## LaScS3 (Pnma)
r²SCAN results
isochoric heat capacity (50 K): 27.0 J/(mol K)
isochoric heat capacity (100 K): 67.5 J/(mol K)
isochoric heat capacity (200 K): 103.5 J/(mol K)
isochoric heat capacity (298 K): 114.5 J/(mol K)
isochoric heat capacity (600 K): 122.0 J/(mol K)
isochoric heat capacity (1000 K): 123.5 J/(mol K)

## rhombohedral NaAsF6 (R-3)
r²SCAN results
isochoric heat capacity (50 K): 42.4 J/(mol K)
isochoric heat capacity (100 K): 76.8 J/(mol K)
isochoric heat capacity (200 K): 128.0 J/(mol K)
isochoric heat capacity (298 K): 156.0 J/(mol K)
isochoric heat capacity (600 K): 185.6 J/(mol K)
isochoric heat capacity (1000 K): 194.4 J/(mol K)

## PtIn2 (Fm-3m)
r²SCAN results
isochoric heat capacity (50 K): 36.0 J/(mol K)
isochoric heat capacity (100 K): 60.3 J/(mol K)
isochoric heat capacity (200 K): 70.8 J/(mol K)
isochoric heat capacity (298 K): 72.9 J/(mol K)
isochoric heat capacity (600 K): 74.4 J/(mol K)
isochoric heat capacity (1000 K): 74.7 J/(mol K)

## tetragonal AgCuCdSnSe<sub>4</sub> (I-4)
r²SCAN+rVV10 results
isochoric heat capacity (50 K): 87.2 J/(mol K)
isochoric heat capacity (100 K): 147.2 J/(mol K)
isochoric heat capacity (200 K): 183.2 J/(mol K)
isochoric heat capacity (298 K): 192.0 J/(mol K)
isochoric heat capacity (600 K): 197.6 J/(mol K)
isochoric heat capacity (1000 K): 199.2 J/(mol K)

## CdAs2 (P41212)
r²SCAN+rVV10 results
isochoric heat capacity (50 K): 28.2 J/(mol K)
isochoric heat capacity (100 K): 50.7 J/(mol K)
isochoric heat capacity (200 K): 66.6 J/(mol K)
isochoric heat capacity (298 K): 70.8 J/(mol K)
isochoric heat capacity (600 K): 73.8 J/(mol K)
isochoric heat capacity (1000 K): 74.4 J/(mol K)

## triclinic LiLa<sub>2</sub>VO<sub>6</sub> (P-1)
r²SCAN results
isochoric heat capacity (50 K): 32 J/(mol K)
isochoric heat capacity (100 K): 85 J/(mol K)
isochoric heat capacity (200 K): 156 J/(mol K)
isochoric heat capacity (298 K): 192 J/(mol K)
isochoric heat capacity (600 K): 231 J/(mol K)
isochoric heat capacity (1000 K): 242 J/(mol K)

## tetragonal MgMn(SeO<sub>4</sub>)<sub>2</sub> (I-4m2)
r²SCAN+U results
isochoric heat capacity (50 K): 41 J/(mol K)
isochoric heat capacity (100 K): 107 J/(mol K)
isochoric heat capacity (200 K): 182 J/(mol K)
isochoric heat capacity (298 K): 222 J/(mol K)
isochoric heat capacity (600 K): 271 J/(mol K)
isochoric heat capacity (1000 K): 288 J/(mol K)

## orthorhombic Al<sub>2</sub>TiO<sub>5</sub> (Cmc2<sub>1</sub>)
r²SCAN results
isochoric heat capacity (50 K): 8.8 J/(mol K)
isochoric heat capacity (100 K): 36.8 J/(mol K)
isochoric heat capacity (200 K): 96.8 J/(mol K)
isochoric heat capacity (298 K): 135.2 J/(mol K)
isochoric heat capacity (600 K): 178.4 J/(mol K)
isochoric heat capacity (1000 K): 191.2 J/(mol K)
experiment: Al2TiO5 (Cmcm): heat capacity = 130 J/(mol K) (ceramic, 298 K)